Calculated properties

Hf3ZrN (Immm)
functional: DFT (r2SCAN)
Hf-5d N(E_F) per eV per Hf atom: 0.95
Zr-4d N(E_F) per eV per Zr atom: 0.81
N-2p N(E_F) per eV per N atom: 0.073

ordered In0.2Ga0.6Al0.2 (C2/m, monoclinic)
functional: DFT (r2SCAN)
In-5s N(E_F) per eV per In atom: 0.097
In-5p N(E_F) per eV per In atom: 0.28
Ga-4s N(E_F) per eV per Ga atom: 0.085
Ga-4p N(E_F) per eV per Ga atom: 0.27
Al-3p N(E_F) per eV per Al atom: 0.21